Calculated properties

Task: estimate the DFT-r2SCAN result for rhombohedral Nb$_{3}$N$_{2}$ in R$\bar{3}$c, rhombohedral.
Answer: conventional cell volume (hexagonal axes, Z = 6) 372.9 Å³ and volume per atom 12.43 Å³

Q: What does SOGGA give for orthorhombic HfZr$_{2}$Pd$_{4}$Ge$_{2}$Si$_{2}$ in Immm, orthorhombic?
A: The conventional cell volume (Z = 2) is 352.2 Å³.

Task: estimate the rev-vdW-DF2 result for rhombohedral TaHSe in R$\bar{3}$m, rhombohedral.
Answer: conventional cell volume (hexagonal axes) 262.1 Å³, number of formula units Z 6 and volume per atom 14.56 Å³

Task: estimate the r2SCAN+rVV10 result for thio-LISICON Li$_{4}$GeS$_{4}$.
Answer: conventional cell volume (36 atoms) 661.3 Å³ and volume per atom 18.37 Å³

Task: estimate the DFT-PBE result for cubic Mg$_{3}$SnSe$_{4}$ in Pm$\bar{3}$m, cubic.
Answer: conventional cell volume 183.5 Å³, number of atoms in the cell 8 and volume per atom 22.94 Å³

Q: What does r2SCAN+rVV10 give for Ge2SSeSn2Te2 in Pm, monoclinic?
A: The conventional cell volume is 220.4 Å³, the number of atoms in the cell is 8 and the volume per atom is 27.55 Å³.

Q: What does DFT-r2SCAN give for monoclinic Be$_{2}$GeSiN$_{4}$ in Pc, monoclinic?
A: The conventional cell volume (16 atoms) is 140.0 Å³.

Q: What does DFT-HSE06 give for orthorhombic InAl$_{3}$As$_{3}$P in Amm2, orthorhombic?
A: The conventional cell volume (16 atoms) is 375.7 Å³.